DFT results

1. BiScS3 (P21/m): PET-OMAD-S (machine-learned potential) cell volume 247.2 Å³, number of atoms in the cell 10
2. rhombohedral Cd1 Se1 Te4 Zn4 (R3m): DFT (r2SCAN) unit cell volume (hexagonal axes) 858.7 Å³, number of formula units Z 3, volume per atom 28.62 Å³
3. tetragonal Mg7 Nb1 Pr24 (P4/mmm): DFT (r2SCAN) volume of the unit cell 1034 Å³, number of atoms in the cell 32
4. monoclinic C2 Ti1 Zr2 (C2/m): PET-OMat-S (machine-learned potential) unit-cell volume 291.5 Å³, number of atoms in the cell 20
5. La2ZnBi4 (P-4m2): r2SCAN+rVV10 unit cell volume (Z = 1) 213.2 Å³, volume per atom 30.46 Å³
6. orthorhombic Cu2 Mg1 S2 Si1 Te2 (Fmm2): DFT (r2SCAN) volume of the unit cell 727.1 Å³, number of formula units Z 4
7. rhombohedral Bi: DFT (PBEsol) unit cell volume (hexagonal axes) 206.6 Å³, number of atoms in the cell 6
8. orthorhombic F8 Fe1 Mn1 Na1 (Imm2): DFT (PBE) unit cell volume 293.7 Å³, number of atoms in the cell 22
9. tetragonal O5 Sc2 Sr2 (P4/mmm): SCAN+rVV10 unit cell volume 129.3 Å³, number of atoms in the cell 9
10. monoclinic Ag1 Rh1 Te4 (P2/m): DFT (r2SCAN) unit cell volume 162.7 Å³, number of atoms in the cell 6, volume per atom 27.11 Å³
11. BaGa6 (Cmcm): hybrid DFT (HSE06) unit cell volume 623.4 Å³, number of atoms in the cell 28
12. monoclinic Ag1 Al1 O3 S1 Zn2 (Cm): DFT (PBEsol) unit cell volume 219.0 Å³, number of atoms in the cell 16, volume per atom 13.69 Å³
13. orthorhombic Ni1 O4 Te1 (P2_12_12): r2SCAN+U unit-cell volume 129.1 Å³, number of formula units Z 2, volume per atom 10.76 Å³
14. tetragonal Ge5 Na1 (P-42_1m): DFT (r2SCAN) unit cell volume 247.7 Å³, number of atoms in the cell 12
15. tetragonal Co1 Li1 S2 Tl1 (I-4m2): DFT (r2SCAN) volume of the unit cell (Z = 2) 200.4 Å³
16. Cs2Ce2ZrSe6 (C2/m): r2SCAN+rVV10 unit cell volume (Z = 2) 775.1 Å³
17. Na2TaNbO6 (P4mm): SevenNet-l3i5+D3(BJ) (machine-learned potential) unit-cell volume (10 atoms) 126.4 Å³
18. orthorhombic Au1 Sr2 Zn3 (Imm2): DFT (PBEsol) unit cell volume 289.5 Å³, number of formula units Z 2
19. hexagonal Cu1 Mg1 Sm1 (P-62m): DFT (r2SCAN) volume of the conventional unit cell (Z = 3) 198.7 Å³
20. tetragonal O6 Pb1 Sn1 Ti2 (P4mm): hybrid DFT (HSE06) unit-cell volume 135.6 Å³, number of formula units Z 1
21. orthorhombic Ag8 S6 Ti1 (Pmn2_1): DFT (r2SCAN) volume of the unit cell 609.3 Å³, number of atoms in the cell 30, volume per atom 20.31 Å³
22. orthorhombic Li1 Pa1 Se4 Y1 (Imma): r2SCAN+rVV10 conventional cell volume (28 atoms) 798.6 Å³
23. tetragonal Al8 Mo4 U1 (I4/mmm): DFT (r2SCAN) (remark: doubtful: the cell isn't fully relaxed) volume of the conventional unit cell 438.3 Å³, number of formula units Z 2
24. TiTa2 (P63/mmc): hybrid DFT (HSE06) unit cell volume (12 atoms) 222.9 Å³, volume per atom 18.58 Å³